Computed values

- MoPt2Au2 (space group P-3m1), +1% uniaxial strain along [1-100]: GGA-PBEsol frequency of the lowest Γ-point optical mode (negative values denote imaginary frequencies) 32.72 cm-1
- BrClSn (space group Pnma), mobile electrons: HSE06+SOC maximum power factor per unit relaxation time (PF/τ) at room temperature 11 ×10¹⁰ W/(m K² s), maximum power factor per unit relaxation time (PF/τ) at 600 K 23 ×10¹⁰ W/(m K² s), maximum power factor per unit relaxation time (PF/τ) at 900 K 34 ×10¹⁰ W/(m K² s)
- NiPd2Ta (space group P4/mmm), ε_biax = -3.6% in the (001) plane: vdW-DF2 frequency of the lowest Γ-point optical mode (negative values denote imaginary frequencies) 66.71 cm-1
- Ba5Si4 (space group C2/m): r²SCAN position of the reflectivity dip 470 nm, R_min at the reflectivity dip 39 %
- NdS6Y3 (space group P21/m), temperature: 600 K: r²SCAN phononic part of the thermal conductivity 1.8 W/m·K, k_L (no isotope scattering) 1.8 W/m·K, lattice thermal conductivity κ_L for 100 nm grains 1.5 W/m·K, lattice contribution to the thermal diffusivity 1.0 mm²/s, isochoric volumetric heat capacity 1.71 MJ/(m³ K), C_v-weighted anharmonic phonon linewidth as % of frequency 3.4
- ScHf3N2S2 (space group P3m1): optB86b-vdW average volume per atom 14 Å³/atom
- SrB2S4 (space group P21/c): r²SCAN hole band mass in a direction inclined at 5° to [001] 0.65 m_0, effective hole mass along a direction tilted 5° from the normal to the b–c plane 5.6 m_0, hole eff. mass (b direction) 9.7 m_0
- NbP (001)/Si3Ge (110) [diamond structure (100)]: r2SCAN+rVV10 minimum distance across the interface d_min 2.37 Å
- Cs2LiNaSe4Zn2 (space group C222): PET-OMat-S (machine-learned potential) bulk elastic modulus 21 GPa
- monoclinic ZrO2 (space group P21/c), C on O's site next to a vacancy of O: PBE0 acceptor level (-/0) above E_v 4.76 eV, double acceptor level (2-/-) above E_v 5.10 eV
- HgZn2Se3 (space group Cc), at 300 K: r2SCAN+rVV10 median free path ℓ of the phonons that carry heat 24 nm, thermal-conductivity-weighted median phonon group velocity 1.7 km/s, median τ of heat-carrying phonons 14 ps
- BiCu3S4 (space group Pmn21): r²SCAN (remark: metallic, and in good metals electrons carry most of the heat) Pugh ratio (K/G) 4.56, speed of sound (longitudinal) 4.21 km/s, transverse wave speed c_T 1.73 km/s, Debye sound velocity v_D 1.96 km/s, Debye temperature 215 K, minimum phonon thermal conductivity 0.58 W/m·K
- GeHgS (space group Pmmn), mobile electrons: HSE06+SOC S (300 K, doping 1e+18 cm⁻³) -3 μV/K, S (300 K, doping 1e+19 cm⁻³) -4 μV/K, S (300 K, doping 1e+20 cm⁻³) -10 μV/K, S (300 K, doping 1e+21 cm⁻³) -31 μV/K
- Cs2AlCl5 (space group P4/mmm): HSE06+BSE binding energy of the lowest zero-momentum exciton 1.377 eV, n at 589 nm including e–h interaction 1.706
- Ba2GaLiS4 (space group P21/m), mobile electrons: HSE06+SOC S (600 K, doping 1e+18 cm⁻³) -493 μV/K, S (600 K, doping 1e+19 cm⁻³) -298 μV/K, S (600 K, doping 1e+20 cm⁻³) -124 μV/K
- AuCaSb (space group P63/mmc), holes: r2SCAN+SOC (remark: The undoped crystal's own electrons and holes change the coefficient by 10 μV/K or more up to 10²⁰ per cm³ at 300 K, up to 10²⁰ at 600 K and up to 10²⁰ at 900 K, and the second set's often at heavier doping and lower temperature too. Those values, of which some even have their sign reversed, hang on the overlap, and on giving electrons and holes the same relaxation time. r2SCAN can close a real gap) maximum power factor per unit relaxation time (PF/τ) at room temperature 4.1 ×10¹⁰ W/(m K² s), maximum power factor per unit relaxation time (PF/τ) at 600 K 6.6 ×10¹⁰ W/(m K² s), maximum power factor per unit relaxation time (PF/τ) at 900 K 14 ×10¹⁰ W/(m K² s)